Calculated properties

crystal	symmetry	theory	result
AgIn5O8	F-43m	DFT (r2SCAN)	E_hull 113 meV per atom; cohesive energy 4.25 eV per atom; density of states at the Fermi energy 0.14 per eV per atom; bare electronic specific heat coefficient γ 4.5 mJ/(mol K²); mass density 6.92 g/cm^3
ZrCuSi₂	No. 129	DFT (r2SCAN)	E_hull 23 meV per atom; cohesive energy 5.27 eV per atom; density of states at the Fermi energy 0.36 per eV per atom; bare electronic specific heat coefficient γ 3.40 mJ/(mol K²); mass density 5.66 g/cm^3
orthorhombic calcium hafnium oxide (CaHfO3)	-	r2SCAN, harmonic, at constant volume	harmonic heat capacity CV at 298 K (r2SCAN) 99.5 J/(mol K)
Ag₂InTe₃	No. 9	r2SCAN, harmonic	upper edge divided by lower edge of the lowest-frequency gap in the r2SCAN phonon spectrum (set to 1 without a gap) 1.06; zero-point energy (ZPE) calculated with r2SCAN 18.2 meV per atom; lattice vibrational entropy (r2SCAN, T = 298 K) 289.8 J/(mol K)